DFT results

r²SCAN gives Va$_{\mathrm{As}}^{×}$ in magnesium arsenide MgAs$_{2}$ in I4$_{1}$22, #98 (As-rich) a formation energy of 2.2 eV. r²SCAN predicts that Va$_{\mathrm{W}}^{×}$ in lithium praseodymium double tungstate (LiPrW$_{2}$O$_{8}$) in P$\bar{1}$, #2 (W-rich) has a formation energy of 13.0 eV. r²SCAN gives O$_{\mathrm{i}}^{×}$ in intermetallic TaNb$_{3}$Co$_{6}$Cu$_{2}$ in Cm, #8 (36-atom cell, chemical potentials of the pure elements) a formation energy of -2.7 eV. r²SCAN gives Va$_{\mathrm{Fe}}^{×}$ in intermetallic VFe$_{5}$ in P4/mmm, #123 (1d site (0.5, 0.5, 0.5), under Fe-rich conditions) a formation energy of 2.3 eV. r²SCAN predicts that Ir$_{\mathrm{Ru}}^{×}$ in intermetallic MgTaRuIr in F$\bar{4}$3m, #216 (32-atom cell, chemical potentials of the pure elements) (remark: doubtful) has a formation energy of 0.0 eV. HSE predicts that Va$_{\mathrm{As}}^{×}$ (site 1 of 6) in Ga$_{8}$PAs$_{6}$Sb in Pm, #6 (32-atom cell, chemical potentials of the pure elements) (remark: doubtful: it includes the strain energy of another functional's geometry) has a formation energy of 3.3 eV. HSE predicts that F$_{\mathrm{i}}^{×}$ in AcHgO$_{6}$I in P312, #149 (27-atom cell, chemical potentials of the pure elements) (remark: doubtful: it includes the strain energy of another functional's geometry) has a formation energy of 0.0 eV. HSE predicts that Va$_{\mathrm{Si}}^{×}$ (site 1 of 3) in platinum nickel silicide Pt$_{9}$NiSi$_{5}$ in I$\bar{4}$m2, #119 (30-atom cell, chemical potentials of the pure elements) (remark: doubtful: it includes the strain energy of another functional's geometry) has a formation energy of 2.5 eV.